Within DFT-PBEsol, tetragonal Cu$_2$Ni$_4$FeMnN$_2$ (space group I4/mmm, no. 139) (remark: not the ground state) is found to have a cell volume V of 204.7 Å³ and a number of formula units Z of 2.
Within DFT-r2SCAN, rhombohedral GaBiO$_3$ (space group R3c, no. 161) is found to have a volume of the unit cell (hexagonal axes, Z = 6) of 363.9 Å³ and a volume per atom of 12.13 Å³.